First-principles data

Q: What does r²SCAN give for lithium azide in C2/m?
A: The volume of the unit cell (Z = 2) is 84.32 Å³.

Task: estimate the r²SCAN result for FeCa3N3 in P6_3/m.
Answer: volume of the unit cell (14 atoms) 220.6 Å³